| crystal | symmetry | system | functional | result |
|---|---|---|---|---|
| Sr2ZrO4 | Pbam | - | r2SCAN meta-GGA | C<sub>V</sub>,m at 50 K 23.8 J/(mol K); C<sub>V</sub>,m at 100 K 65.1 J/(mol K); C<sub>V</sub>,m at 200 K 120.4 J/(mol K); C<sub>V</sub>,m at 298 K 144.9 J/(mol K); C<sub>V</sub>,m at 600 K 165.9 J/(mol K); C<sub>V</sub>,m at 1000 K 171.5 J/(mol K) |
| hexagonal Nb<sub>3</sub>CoAl<sub>3</sub>Ge<sub>2</sub> | P-62m, #189 | - | PBEsol+DMFT | γ 7.083 mJ/(mol K²) |
| hexagonal Ni<sub>3</sub>Sb | P6<sub>3</sub>/mmc, #194 | - | PBEsol+DMFT | γ 11.944 mJ/(mol K²) |
| hexagonal SrPtSb | P-6m2, #187 | - | r2SCAN+rVV10 | equilibrium volume at 300 K 26.85 Å^3/atom; mass density at 300 K 8.34 g/cc; static-lattice bulk modulus 59 GPa; bulk modulus K at T = 0 K 59 GPa; bulk modulus K at T = 300 K 57 GPa; isobaric heat capacity at 300 K 75.0 J/(mol K) |
| Ti4MnCo3 | P4/mmm | - | PBEsol+DMFT | γ 23.928 mJ/(mol K²) |
| tetragonal FeCo<sub>4</sub>Al<sub>5</sub> | P4/mmm, #123 | - | r2SCAN meta-GGA | C<sub>V</sub>,m at 50 K 17 J/(mol K); C<sub>V</sub>,m at 100 K 86 J/(mol K); C<sub>V</sub>,m at 200 K 179 J/(mol K); C<sub>V</sub>,m at 298 K 213 J/(mol K); C<sub>V</sub>,m at 600 K 240 J/(mol K); C<sub>V</sub>,m at 1000 K 246 J/(mol K) |
| hexagonal Ta<sub>2</sub>NbVN<sub>4</sub> | P-6m2, #187 | (11-20)-oriented surface, slab thickness = 4.3 Å | PBEsol+DMFT | γ 12.288 mJ/(mol K²) |
| monoclinic Y<sub>8</sub>PtZn<sub>2</sub> | C2/m, #12 | - | r2SCAN meta-GGA | E<sub>hull</sub> 67 meV/atom; E<sub>coh</sub> 4.14 eV/atom; DOS(E<sub>F</sub>) 0.74 per eV per atom; unrenormalised electronic heat capacity coefficient 19.1 mJ/(mol K²); ρ<sub>calc</sub> 5.80 g/cc; formation energy E<sub>f</sub> calculated with spin–orbit coupling (SOC) -0.354 eV/atom |
| Co2Al9 | - | - | r2SCAN meta-GGA | ΔV/V on formation from the elements -1.75 %; formation enthalpy -307 kJ/mol; decomposition energy (compound minus competing phases) -25 kJ/mol; elastic modulus (E) 203 GPa; bulk modulus B 116 GPa; shear modulus 84 GPa |
| Ni3Pd3Cd2 | P-6m2 | 1 + 1 superlattice | PBEsol+DMFT | γ 75.192 mJ/(mol K²) |
| hexagonal Au<sub>2</sub>Sn<sub>3</sub> | P6<sub>3</sub>/mmc, #194 | - | r2SCAN meta-GGA | E<sub>hull</sub> 32 meV/atom; E<sub>coh</sub> 3.41 eV/atom; DOS(E<sub>F</sub>) 0.39 per eV per atom; unrenormalised electronic heat capacity coefficient 4.65 mJ/(mol K²); ρ<sub>calc</sub> 10.24 g/cc; formation energy E<sub>f</sub> calculated with spin–orbit coupling (SOC) -0.091 eV/atom |
| triclinic WNi<sub>8</sub>Ir<sub>2</sub> | P-1, #2 | - | r2SCAN meta-GGA | E<sub>hull</sub> 92 meV/atom; E<sub>coh</sub> 5.42 eV/atom; DOS(E<sub>F</sub>) 0.95 per eV per atom; unrenormalised electronic heat capacity coefficient 24.5 mJ/(mol K²); ρ<sub>calc</sub> 13.52 g/cc; formation energy E<sub>f</sub> calculated with spin–orbit coupling (SOC) -0.021 eV/atom |
| Ba2SnAs2 | P4/mbm | - | r2SCAN+rVV10 | E<sub>hull</sub> 112 meV/atom; E<sub>coh</sub> 3.81 eV/atom; DOS(E<sub>F</sub>) 0.49 per eV per atom; unrenormalised electronic heat capacity coefficient 5.75 mJ/(mol K²); ρ<sub>calc</sub> 5.90 g/cc; formation energy E<sub>f</sub> calculated with spin–orbit coupling (SOC) -1.001 eV/atom |
| rhombohedral GdZnPO | R-3m, #166 | - | r2SCAN meta-GGA | C<sub>V</sub>,m at 50 K 21.6 J/(mol K); C<sub>V</sub>,m at 100 K 48.4 J/(mol K); C<sub>V</sub>,m at 200 K 77.2 J/(mol K); C<sub>V</sub>,m at 298 K 88.0 J/(mol K); C<sub>V</sub>,m at 600 K 96.4 J/(mol K); C<sub>V</sub>,m at 1000 K 98.4 J/(mol K) |
| orthorhombic ordered In<sub>0.2</sub>Ga<sub>0.2</sub>Al<sub>0.6</sub>N | Imm2, #44 | - | PET-OMAD-S (machine-learned potential) | lowest optical-branch frequency at the BZ center (negative for an imaginary mode) 101.0 1/cm; average linear thermal expansion coefficient at 300 K 3.287 ppm/K; macroscopic Grüneisen parameter at 300 K 0.722; C<sub>p</sub> at 300 K 33.92 J/(mol K); entropy at 298.15 K 30.10 J/(mol K) |
| trigonal MgLaNi<sub>2</sub>P<sub>2</sub> | P-3m1, #164 | (11-20)-oriented surface, slab thickness = 7.9 Å | PBEsol+DMFT | γ 10.224 mJ/(mol K²) |